With r2SCAN+rVV10, we obtain for SrLa5Se6 (#12) a La 5d orbital occupancy per atom of 2.1, a La 4f orbital occupancy per atom of 0.2, an occupied La 4f band center relative to the Fermi level of -2.41 eV, a Se 4p orbital occupancy per atom of 4.6 and an occupied Se 4p band center relative to the Fermi level of -4.41 eV.
Calculations on KTiIO6 (P312) with DFT (r2SCAN) yield an O 2p orbital occupancy per atom of 4.9 and a barycentre of the filled part of the O 2p band referenced to the valence band edge E_v of -1.90 eV.
With r2SCAN+U, we obtain for LiMnFeF6 (P321) a Mn 3d orbital occupancy per atom of 5.1, a barycentre of the filled part of the Mn 3d band referenced to the valence band edge E_v of -1.68 eV, a Fe 3d orbital occupancy per atom of 5.5, a barycentre of the filled part of the Fe 3d band referenced to the valence band edge E_v of -6.80 eV, a F 2p orbital occupancy per atom of 5.7 and a barycentre of the filled part of the F 2p band referenced to the valence band edge E_v of -4.26 eV.
Calculations on CsKSn2Bi2 (#156) with r2SCAN+rVV10 yield a Cs 5p orbital occupancy per atom of 5.9, a barycentre of the filled part of the Cs 5p band referenced to the valence band edge E_v of -10.17 eV, a K 3p orbital occupancy per atom of 6.0, a barycentre of the filled part of the K 3p band referenced to the valence band edge E_v of -15.28 eV, a Sn 5s orbital occupancy per atom of 1.7 and a barycentre of the filled part of the Sn 5s band referenced to the valence band edge E_v of -6.87 eV.
Calculations on LiPdRhF6 (#163) with DFT (r2SCAN) yield a Pd 4d orbital occupancy per atom of 8.3, a barycentre of the filled part of the Pd 4d band referenced to the valence band edge E_v of -1.94 eV, a Rh 4d orbital occupancy per atom of 7.1, a barycentre of the filled part of the Rh 4d band referenced to the valence band edge E_v of -1.93 eV, a F 2p orbital occupancy per atom of 5.6 and a barycentre of the filled part of the F 2p band referenced to the valence band edge E_v of -4.52 eV.
Calculations on Sn2O(CN2) (Pccn) with DFT (r2SCAN) yield a Sn 5s orbital occupancy per atom of 1.6, a barycentre of the filled part of the Sn 5s band referenced to the valence band edge E_v of -4.95 eV, a Sn 5p orbital occupancy per atom of 1.3, a barycentre of the filled part of the Sn 5p band referenced to the valence band edge E_v of -3.78 eV, a C 2p orbital occupancy per atom of 1.9 and a barycentre of the filled part of the C 2p band referenced to the valence band edge E_v of -5.96 eV.
Calculations on Ca2MnGaO5 (#46) with r2SCAN+U yield an O 2p orbital occupancy per atom of 5.2 and an occupied O 2p band center relative to the Fermi level of -3.57 eV.
Calculations on Rb3KHg2F9 (#164) with DFT (r2SCAN) yield a F 2p orbital occupancy per atom of 5.7 and an occupied F 2p band center relative to the Fermi level of -2.60 eV.
With r2SCAN+rVV10, we obtain for La4Ni3Sb8 (#121) a La 5d orbital occupancy per atom of 2.3, an occupied La 5d band center relative to the Fermi level of -2.59 eV, a La 4f orbital occupancy per atom of 0.2, an occupied La 4f band center relative to the Fermi level of -1.70 eV, a Ni 3d orbital occupancy per atom of 8.9 and an occupied Ni 3d band center relative to the Fermi level of -1.82 eV.
With r2SCAN+U+rVV10, we obtain for RbNaFe2I8 (#147) a Rb 4p orbital occupancy per atom of 6.0, a barycentre of the filled part of the Rb 4p band referenced to the valence band edge E_v of -10.30 eV, a Fe 3d orbital occupancy per atom of 6.1, a barycentre of the filled part of the Fe 3d band referenced to the valence band edge E_v of -5.37 eV, an I 5p orbital occupancy per atom of 5.5 and a barycentre of the filled part of the I 5p band referenced to the valence band edge E_v of -1.32 eV.
Calculations on Ba(BF4)(PF6) (P-62m) with DFT (r2SCAN) yield a Ba 5p orbital occupancy per atom of 6.0, a barycentre of the filled part of the Ba 5p band referenced to the valence band edge E_v of -8.35 eV, a B 2p orbital occupancy per atom of 0.8, a barycentre of the filled part of the B 2p band referenced to the valence band edge E_v of -4.08 eV, a P 3p orbital occupancy per atom of 0.8 and a barycentre of the filled part of the P 3p band referenced to the valence band edge E_v of -5.36 eV.
Calculations on BaRhIrGa2 (#129) with DFT (r2SCAN) yield a Ga 4s orbital occupancy per atom of 1.3, an occupied Ga 4s band center relative to the Fermi level of -6.60 eV, a Ga 4p orbital occupancy per atom of 2.1 and an occupied Ga 4p band center relative to the Fermi level of -3.15 eV.
Calculations on Sr2AuIn (P21/m) with DFT (r2SCAN) yield an Au 5d orbital occupancy per atom of 9.8, an occupied Au 5d band center relative to the Fermi level of -4.55 eV, an In 5s orbital occupancy per atom of 1.6, an occupied In 5s band center relative to the Fermi level of -5.26 eV, an In 5p orbital occupancy per atom of 3.1 and an occupied In 5p band center relative to the Fermi level of -1.31 eV.
Calculations on AgNiTiS3 (#11) with DFT (r2SCAN) yield a S 3p orbital occupancy per atom of 4.7 and an occupied S 3p band center relative to the Fermi level of -3.79 eV.
Calculations on Sc6RuAl (#139) with DFT (r2SCAN) yield a Sc 3d orbital occupancy per atom of 1.8, an occupied Sc 3d band center relative to the Fermi level of -1.29 eV, a Ru 4d orbital occupancy per atom of 7.5, an occupied Ru 4d band center relative to the Fermi level of -2.20 eV, an Al 3p orbital occupancy per atom of 2.6 and an occupied Al 3p band center relative to the Fermi level of -2.40 eV.
Calculations on BaBi5 (#71) with r2SCAN+rVV10 yield a Ba 5p orbital occupancy per atom of 6.0, an occupied Ba 5p band center relative to the Fermi level of -14.17 eV, a Bi 6s orbital occupancy per atom of 1.9, an occupied Bi 6s band center relative to the Fermi level of -10.91 eV, a Bi 6p orbital occupancy per atom of 3.3 and an occupied Bi 6p band center relative to the Fermi level of -2.66 eV.